WP₄ in C2/c by r²SCAN → E_above_hull 0.0 meV per atom, atomization energy per atom 4.60 eV/atom, total DOS at the Fermi energy 0.08 per eV per atom, unenhanced Sommerfeld coefficient γ 0.95 mJ/(mol K²), ρ_calc 6.28 g/cm3, ΔHf (incl. SOC) -0.280 eV/atom
Sc₂Nb₂C₃ in C2/m by r²SCAN → E_above_hull 3 meV per atom, atomization energy per atom 7.00 eV/atom, total DOS at the Fermi energy 0.33 per eV per atom, unenhanced Sommerfeld coefficient γ 5.39 mJ/(mol K²), ρ_calc 5.49 g/cm3
Mo₂FeGaN in P4/mmm by r²SCAN → E_above_hull 171 meV per atom, atomization energy per atom 4.87 eV/atom, total DOS at the Fermi energy 0.49 per eV per atom, unenhanced Sommerfeld coefficient γ 5.85 mJ/(mol K²), ρ_calc 8.67 g/cm3
As-Se-Sb glass (39 at.% Se and 18 at.% Sb, balance As) by r²SCAN+rVV10 (remark: a learned potential made the glass) → vibrational entropy at 300 K 5.05 k_B per atom, phonon zero-point energy 24.9 meV per atom